With r2SCAN meta-GGA, we obtain for AgPtF6 (P-1) (at 300 K) a lattice thermal conductivity of 1.9 W/(m K), an isotopically pure lattice thermal conductivity of 1.9 W/(m K), a lattice thermal conductivity in 100 nm grains of 1.7 W/(m K), a lattice thermal diffusivity of 0.75 mm²/s, an isochoric heat capacity of 2.54 MJ/(m³ K) and a heat capacity weighted anharmonic linewidth percent of frequency of 5.4.

Calculations on stibivanite-2O (O5Sb2V) (at a temperature of 600 K) with r2SCAN+U yield a lattice thermal conductivity (a) of 2.6 W/(m K), a lattice thermal conductivity (b) of 1.2 W/(m K) and a lattice thermal conductivity (c) of 0.67 W/(m K).